Computed values

We ran DFT (PBEsol) on TaPt2 (space group Immm) (+3.6% shear strain between [100] and [010]) and found that its lowest Γ-point phonon frequency excluding acoustic modes (imaginary reported as negative) is 104.0 cm^-1.
When trigonal Ag2PdAl3 (space group P3m1) is calculated with r2SCAN meta-GGA (remark: doubtful), the DOS near E_F (about ±0.2 eV) is 0.284 states/eV per atom.
We ran PBEsol+D3 on the (010) monoclinic strontium tellurate surface (space group P2/c) (6.0-Å-thick slab) and found that its calculated E_g is 2.03 eV.
We ran r2SCAN+rVV10 on C12H17FN2O3 (space group P-1) and found that its heat of formation is -0.34 eV atom⁻¹.
When Ba2Pt4Ga3Sb (space group P-4m2) is calculated with r2SCAN meta-GGA, the unscreened Drude plasma energy is 3.98 eV, the smallest eigenvalue of the unscreened plasma frequency tensor is 2.19 eV, the energy of the lowest plasmon mode is 12.11 eV, the plasmonic figure of merit −ε′/ε″ at 633 nm is 0.57, the solar absorptivity of the opaque material is 38 % and the daylight transmittance of a 10 nm film is 31 %.
We ran r2SCAN meta-GGA on orthorhombic Ca7GeN6 (space group Pbcn) and found that its ΔE_hull is 0.0 meV per atom, its atomisation energy per atom is 4.35 eV atom⁻¹ and its density is 3.33 g/cm³.
When Y(SeO3)F (space group P21/c) is calculated with r2SCAN meta-GGA, the effective mass of electrons at an angle of 6° to the normal of the (100) plane is 1.0 m0, the m_e* along b is 1.8 m0 and the electron m* at 6° relative to the c axis is 4.0 m0.
We ran r2SCAN+rVV10 on monoclinic Rb2MgNpS4 (space group P2/m) and found that its DOS effective mass m_d* of the conduction band is 9.4 m0, its effective density of states in the conduction band at 300 K is 7.2e+20 per cm³, its separation between the lowest conduction band and the next one of the same spin is 0.03 eV, its effective mass of holes is 2.9 m0, its m_h* (DOS) is 3.6 m0 and its valence band effective density of states N_v at 300 K is 1.7e+20 per cm³.
When Zr2WRh (space group P4/mmm) is calculated with DFT (PBEsol), the bulk modulus B is 182 GPa.
When tetragonal BaCa2LaRh (space group P4/mmm) is calculated with r2SCAN meta-GGA, the number of interstitial electrons per formula unit is 0.29.
We ran r2SCAN meta-GGA on iron-cobalt-aluminum-boron glass (49 at.% Fe, 27 at.% Co, 10 at.% Al and 14 at.% B) (remark: a learned potential made the glass; some cells are partly ordered) and found that its phonon heat capacity C_v(100 K) in the harmonic approximation is 0.238 kJ/(kg K), its phonon heat capacity C_v(150 K) in the harmonic approximation is 0.340 kJ/(kg K), its phonon heat capacity C_v(200 K) in the harmonic approximation is 0.400 kJ/(kg K), its phonon heat capacity C_v(250 K) in the harmonic approximation is 0.437 kJ/(kg K), its phonon heat capacity C_v(300 K) in the harmonic approximation is 0.460 kJ/(kg K) and its phonon heat capacity C_v(400 K) in the harmonic approximation is 0.487 kJ/(kg K).
We ran r2SCAN meta-GGA on tetragonal La2Pd3AuP4 (space group P-4m2) and found that its ε′(633 nm) is 5.4 and its ε″(633 nm) is 13.